Calculated properties

crystal & symmetry & theory & energy above hull [meV/atom] & cohesive energy [eV/atom] & density [g/cm³] & formation energy with spin-orbit coupling [eV/atom] \\
\hline
UTl5Se5 & C2/m, monoclinic & r2SCAN+rVV10 & 69 & 3.54 & 7.91 & -0.648 \\